Calculated properties

TiPdZn (P63/mmc) was studied in r²SCAN, where its slope of ln(magnetic moment) vs. ln(volume) equals 2.73 and its bulk modulus B equals 148 GPa.

Sc3NbCo4 (I4/mmm) was studied in r²SCAN, where its slope of ln(magnetic moment) vs. ln(volume) equals 1.65 and its bulk modulus B equals 125 GPa.

Ni4InSe8 (F-43m) was studied in r²SCAN, where its slope of ln(magnetic moment) vs. ln(volume) equals 0.81 and its bulk modulus B equals 60.7 GPa.

Within r²SCAN, Ni8Pt2Si (C2/m) is found to have a slope of ln(magnetic moment) vs. ln(volume) of 1.62 and a bulk modulus B of 228 GPa.

Within r²SCAN, Mn5Ga2Al (I4/mmm) is found to have a slope of ln(magnetic moment) vs. ln(volume) of 1.15 and a bulk modulus B of 70.8 GPa.

Within r²SCAN, CeB2C (R-3m) is found to have a slope of ln(magnetic moment) vs. ln(volume) of 4.59 and a bulk modulus B of 154 GPa.

Sc8Ni2Zn (C2/m) was studied in r²SCAN, where its slope of ln(magnetic moment) vs. ln(volume) equals 0.92 and its bulk modulus B equals 65.3 GPa.

Ti2CoIr9 (P4/mmm) was studied in r²SCAN, where its slope of ln(magnetic moment) vs. ln(volume) equals 0.91 and its bulk modulus B equals 319 GPa.

PdCrTe3 (R-3) was studied in r²SCAN, where its slope of ln(magnetic moment) vs. ln(volume) equals 0.88 and its bulk modulus B equals 63.2 GPa.

Nd3Ni13B2 (P6/mmm) was studied in r²SCAN (remark: 4f moments left out), where its slope of ln(magnetic moment) vs. ln(volume) equals 2.17 and its bulk modulus B equals 159 GPa.

Ni2Rh4Sn2B (I4/mmm) was studied in r²SCAN, where its slope of ln(magnetic moment) vs. ln(volume) equals 1.73 and its bulk modulus B equals 208 GPa.

V3Co5 (Cmmm) was studied in r²SCAN, where its slope of ln(magnetic moment) vs. ln(volume) equals 4.51 and its bulk modulus B equals 208 GPa.